Calculated properties

Task: estimate the PBEsol result for Ni18Al4GaSi (space group #139) (remark: another spin order may be lower).
Answer: net magnetic moment 3.41 μB per formula unit

Task: estimate the r2SCAN-L result for 1T-titanium ditelluride (space group #164).
Answer: magnetic moment per formula unit 0.00 μB

Task: estimate the r²SCAN result for Cs2KNi2F7 (space group #139).
Answer: net moment 0.00 μB/formula unit

Q: What does r²SCAN give for Hf3Cu4Ga4 (space group #71)?
A: The total magnetic moment per formula unit is 0.00 μB.

Task: estimate the r2SCAN+rVV10 result for V3(P2S6)2 (space group C2).
Answer: magnetic moment per formula unit 1.09 μB

Q: What does r²SCAN give for TiBiFeRuO6 (space group #146) (remark: another spin order may be lower)?
A: The magnetic moment is 5.0 μB per formula unit.

Task: estimate the r²SCAN result for β-RbCuC2.
Answer: magnetic moment 0.00 μB per formula unit

Q: What does HSE06 give for AlPSe4 (space group #23)?
A: The total magnetic moment per formula unit is 0.00 μB.

Task: estimate the PBEsol result for Hf2VTiO8 (space group #115) (remark: another spin order may be lower).
Answer: net magnetic moment per formula unit 1.00 μB

Q: What does LDA give for Ba2RuAlO6 (space group #225) (remark: not the ground state)?
A: The total magnetic moment is 2.24 μB/formula unit.

Task: estimate the HSE06 result for ScTi2MnO6 (space group #146) (remark: doubtful: the run may have ended in a false, metastable or unconverged electronic or spin state; other calculations of this phase find no net moment).
Answer: total spin moment 4.0 μB per formula unit

Q: What does PBEsol+SOC give for BaMnNiAs2 (space group #22) (remark: another spin order may be lower)?
A: The total magnetic moment is 2.86 μB per formula unit.

Task: estimate the OFR2 result for MgTaCo4Ga2 (space group P4/mmm) (remark: another spin order may be lower).
Answer: total spin moment per formula unit 1.35 μB

Q: What does r²SCAN give for Ba2ScRuO6 (space group Fm-3m) (remark: not the ground state)?
A: The magnetic moment per formula unit is 3.0 μB.

Q: What does PBE give for MnZnTiO4 (space group #74) (remark: other calculations of this phase find no net moment)?
A: The magnetic moment per formula unit is 4.93 μB.

Task: estimate the LDA+U result for Ti2RuFeO6 (space group #146) (remark: another spin order may be lower).
Answer: total spin moment per formula unit 4.0 μB

Task: estimate the r²SCAN result for B6O (boron suboxide) (space group #166).
Answer: magnetic moment 0.00 μB/formula unit

Task: estimate the r²SCAN result for ZrSb (space group #198).
Answer: total spin moment 0.00 μB per formula unit

Task: estimate the PBE+U result for Ca2NiO3F (space group #129) (remark: another spin order may be lower).
Answer: total spin moment 1.00 μB/formula unit

Q: What does r2SCAN+rVV10 give for Cu2CdGeTeSe3 (space group #8)?
A: The net magnetic moment is 0.00 μB per formula unit.

Q: What does r2SCAN+D4 give for Li3OI (space group #63)?
A: The net magnetic moment is 0.00 μB per formula unit.

Task: estimate the r²SCAN result for Tm2Ni2Cd3 (space group #65) (remark: 4f moments left out).
Answer: total magnetic moment 0.00 μB/formula unit

Q: What does r²SCAN give for Pd5AgHg2 (space group #139)?
A: The net magnetic moment per formula unit is 0.00 μB.

Q: What does r²SCAN give for Ti2Mn2VFeAl2 (space group #115) (remark: doubtful; another spin order may be lower)?
A: The magnetic moment is 7.96 μB per formula unit.

Q: What does HSE06 give for GaHfNbO6 (space group #102)?
A: The magnetic moment is 0.00 μB per formula unit.

Task: estimate the r2SCAN+rVV10 result for vanadium aluminum carbide MAX phase (space group #194).
Answer: net moment 0.00 μB per formula unit

Task: estimate the HSE06 result for NiTeO3 (space group Pnma).
Answer: net moment 0.00 μB/formula unit

Q: What does r²SCAN give for LiPd7 (space group #225)?
A: The magnetic moment is 1.58 μB/formula unit.

Q: What does PBE give for LaSc(BO3)2 (space group P-31c)?
A: The total magnetic moment is 0.00 μB per formula unit.

Q: What does rev-vdW-DF2 give for Fe5Pt (space group #65)?
A: The total magnetic moment per formula unit is 13.77 μB.

Task: estimate the r2SCAN+rVV10 result for Cs4CeNp3Se8 (space group #166).
Answer: net moment 0.00 μB per formula unit

Task: estimate the r²SCAN result for RhIn2 (space group #70).
Answer: total spin moment 0.00 μB per formula unit